Computed values

HfZr2IrAg2Al3 (space group Amm2) by r²SCAN => average Bader volume of Hf 15.3 Å^3, average Bader volume of Zr 15.2 Å^3, average Bader volume of Ir 34.3 Å^3, average Bader volume of Ag 27.5 Å^3, average Bader volume of Al 9.4 Å^3
SrPd3 (space group R-3m, #166) by r²SCAN => average Bader volume of Sr 17.7 Å^3, average Bader volume of Pd 19.9 Å^3
SrCa2Ge (space group Cmcm, #63) by r²SCAN => average Bader volume of Sr 27.9 Å^3, average Bader volume of Ca 21.7 Å^3, average Bader volume of Ge 54.9 Å^3
V8AlGe2 (space group C2/m, #12) by r²SCAN => average Bader volume of V 12.7 Å^3, average Bader volume of Al 13.3 Å^3, average Bader volume of Ge 18.4 Å^3
Rb2YF5 (space group Pnma) by r²SCAN => average Bader volume of Rb 24.3 Å^3, average Bader volume of Y 12.3 Å^3, average Bader volume of F 16.2 Å^3
ThOsH6 (space group R-3m, #166) by r²SCAN => average Bader volume of Th 19.6 Å^3, average Bader volume of Os 17.6 Å^3, average Bader volume of H 5.4 Å^3
Co5Ir (space group P-62m) by r²SCAN => average Bader volume of Co 10.4 Å^3, average Bader volume of Ir 16.5 Å^3
Ca2IrPt3Si4 (space group P-4m2, #115) by r²SCAN => average Bader volume of Ca 12.6 Å^3, average Bader volume of Ir 22.6 Å^3, average Bader volume of Pt 24.8 Å^3, average Bader volume of Si 12.0 Å^3
Sb2F7 (space group P21/m) by r2SCAN+rVV10 => average Bader volume of Sb 15.1 Å^3, average Bader volume of F 14.6 Å^3
ordered Cs0.5Rb1.5MgSn (space group Pm, #6) by r²SCAN => average Bader volume of Cs 45.5 Å^3, average Bader volume of Rb 35.6 Å^3, average Bader volume of Mg 20.8 Å^3, average Bader volume of Sn 81.3 Å^3
MnSn3S6 (space group P2_1/m, #11) by r²SCAN => average Bader volume of Mn 11.9 Å^3, average Bader volume of Sn 17.6 Å^3, average Bader volume of S 26.6 Å^3
ordered Rb1.5Na0.5PaTe3 (space group C2/m, #12) by r2SCAN+rVV10 => average Bader volume of Rb 30.1 Å^3, average Bader volume of Na 10.5 Å^3, average Bader volume of Pa 23.8 Å^3, average Bader volume of Te 52.2 Å^3